With r2SCAN meta-GGA, we obtain for Zn12Bi (I4/mmm) a ΔE$_{hull}$ of 95 meV per atom, an atomisation energy per atom of 1.44 eV atom⁻¹, an electronic density of states at the Fermi level N(E$_F$) of 0.30 per eV per atom, an unrenormalized Sommerfeld coefficient γ$_0$ of 9.4 mJ/(mol K²), a density ρ of 8.01 g/cm³ and a DFT+SOC formation energy of 0.104 eV atom⁻¹.
Calculations on ordered Sc$_3$Ga$_{0.5}$Al$_{0.5}$ (P4/mmm) with r2SCAN meta-GGA yield a ΔE$_{hull}$ of 45 meV per atom, an atomisation energy per atom of 4.13 eV atom⁻¹, an electronic density of states at the Fermi level N(E$_F$) of 0.71 per eV per atom, an unrenormalized Sommerfeld coefficient γ$_0$ of 6.72 mJ/(mol K²) and a density ρ of 3.53 g/cm³.
With r2SCAN meta-GGA, we obtain for TiCoPt$_6$ (P4/mmm) a ΔE$_{hull}$ of 0.0 meV per atom, an atomisation energy per atom of 5.98 eV atom⁻¹, an electronic density of states at the Fermi level N(E$_F$) of 0.72 per eV per atom, an unrenormalized Sommerfeld coefficient γ$_0$ of 13.60 mJ/(mol K²), a density ρ of 17.93 g/cm³ and a DFT+SOC formation energy of -0.525 eV atom⁻¹.
With r2SCAN meta-GGA, we obtain for In$_2$Ga$_7$ (P$\bar{3}$1m) a ΔE$_{hull}$ of 96 meV per atom, an atomisation energy per atom of 2.65 eV atom⁻¹, an electronic density of states at the Fermi level N(E$_F$) of 0.36 per eV per atom, an unrenormalized Sommerfeld coefficient γ$_0$ of 7.74 mJ/(mol K²) and a density ρ of 6.46 g/cm³.
Calculations on Mn$_4$CoGaN$_2$ (P$\bar{6}$m2) with r2SCAN meta-GGA yield a ΔE$_{hull}$ of 148 meV per atom, an atomisation energy per atom of 4.07 eV atom⁻¹, an electronic density of states at the Fermi level N(E$_F$) of 0.44 per eV per atom, an unrenormalized Sommerfeld coefficient γ$_0$ of 8.32 mJ/(mol K²) and a density ρ of 6.85 g/cm³.
Calculations on Fe5RuIr6 (Immm) with r2SCAN meta-GGA yield a ΔE$_{hull}$ of 57 meV per atom, an atomisation energy per atom of 6.15 eV atom⁻¹, an electronic density of states at the Fermi level N(E$_F$) of 0.65 per eV per atom, an unrenormalized Sommerfeld coefficient γ$_0$ of 18.5 mJ/(mol K²), a density ρ of 15.81 g/cm³ and a DFT+SOC formation energy of -0.119 eV atom⁻¹.
With r2SCAN meta-GGA, we obtain for Ba$_2$In$_6$Ge$_3$ (P$\bar{6}$2m) a ΔE$_{hull}$ of 129 meV per atom, an atomisation energy per atom of 3.04 eV atom⁻¹, an electronic density of states at the Fermi level N(E$_F$) of 0.46 per eV per atom, an unrenormalized Sommerfeld coefficient γ$_0$ of 11.9 mJ/(mol K²) and a density ρ of 6.29 g/cm³.
With r2SCAN meta-GGA, we obtain for Cr$_2$Fe$_5$SiB$_2$ (P4/mbm) a ΔE$_{hull}$ of 165 meV per atom, an atomisation energy per atom of 4.83 eV atom⁻¹, an electronic density of states at the Fermi level N(E$_F$) of 0.41 per eV per atom, an unrenormalized Sommerfeld coefficient γ$_0$ of 9.8 mJ/(mol K²) and a density ρ of 7.24 g/cm³.
With r2SCAN meta-GGA, we obtain for Sr$_2$CePaN$_4$ (P2/m) a ΔE$_{hull}$ of 20 meV per atom, an atomisation energy per atom of 5.66 eV atom⁻¹, an electronic density of states at the Fermi level N(E$_F$) of 0.40 per eV per atom, an unrenormalized Sommerfeld coefficient γ$_0$ of 7.44 mJ/(mol K²), a density ρ of 7.27 g/cm³ and a DFT+SOC formation energy of -1.540 eV atom⁻¹.
With r2SCAN meta-GGA, we obtain for ZrMnPd$_{14}$ (P4/mmm) a ΔE$_{hull}$ of 24 meV per atom, an atomisation energy per atom of 4.47 eV atom⁻¹, an electronic density of states at the Fermi level N(E$_F$) of 0.85 per eV per atom, an unrenormalized Sommerfeld coefficient γ$_0$ of 32.0 mJ/(mol K²) and a density ρ of 11.16 g/cm³.
Calculations on LaCo$_2$GeN (Cmcm) with r2SCAN meta-GGA yield a ΔE$_{hull}$ of 61 meV per atom, an atomisation energy per atom of 5.04 eV atom⁻¹, an electronic density of states at the Fermi level N(E$_F$) of 0.50 per eV per atom, an unrenormalized Sommerfeld coefficient γ$_0$ of 5.90 mJ/(mol K²) and a density ρ of 7.73 g/cm³.
With r2SCAN meta-GGA, we obtain for V2MnFe (P4/mmm) a ΔE$_{hull}$ of 15 meV per atom, an atomisation energy per atom of 4.46 eV atom⁻¹, an electronic density of states at the Fermi level N(E$_F$) of 0.39 per eV per atom, an unrenormalized Sommerfeld coefficient γ$_0$ of 3.64 mJ/(mol K²) and a density ρ of 6.66 g/cm³.
Calculations on Ti4VPd (C2/m) with r2SCAN meta-GGA yield a ΔE$_{hull}$ of 0.0 meV per atom, an atomisation energy per atom of 4.82 eV atom⁻¹, an electronic density of states at the Fermi level N(E$_F$) of 0.64 per eV per atom, an unrenormalized Sommerfeld coefficient γ$_0$ of 9.00 mJ/(mol K²) and a density ρ of 5.98 g/cm³.
With r2SCAN meta-GGA, we obtain for MgTaFe$_4$ (F$\bar{4}$3m) a ΔE$_{hull}$ of 68 meV per atom, an atomisation energy per atom of 4.70 eV atom⁻¹, an electronic density of states at the Fermi level N(E$_F$) of 0.39 per eV per atom, an unrenormalized Sommerfeld coefficient γ$_0$ of 5.52 mJ/(mol K²), a density ρ of 8.91 g/cm³ and a DFT+SOC formation energy of 0.024 eV atom⁻¹.
With r2SCAN meta-GGA, we obtain for Zn$_2$NiO$_4$ (Imma) a ΔE$_{hull}$ of 41 meV per atom, an atomisation energy per atom of 4.01 eV atom⁻¹, an electronic density of states at the Fermi level N(E$_F$) of 0.28 per eV per atom, an unrenormalized Sommerfeld coefficient γ$_0$ of 4.62 mJ/(mol K²) and a density ρ of 5.95 g/cm³.
Calculations on Ba2Pt6GaB (R-3m) with r2SCAN meta-GGA yield a ΔE$_{hull}$ of 38 meV per atom, an atomisation energy per atom of 5.45 eV atom⁻¹, an electronic density of states at the Fermi level N(E$_F$) of 0.39 per eV per atom, an unrenormalized Sommerfeld coefficient γ$_0$ of 9.2 mJ/(mol K²), a density ρ of 13.03 g/cm³ and a DFT+SOC formation energy of -0.689 eV atom⁻¹.